DFT results

Q: What does r²SCAN with HSE06 band edges give for an interstitial H atom (Hᵢ) in CaBi₄O₉ (space group P2/c, no. 13) (in equilibrium with the host's decomposition products) (remark: further charges may be stable)?
A: The formation energy E_f of the defect with charge +1 for a Fermi level at the top of the valence band is -0.98 eV and the formation energy E_f of the defect with charge -1 for a Fermi level at the top of the valence band is 1.90 eV.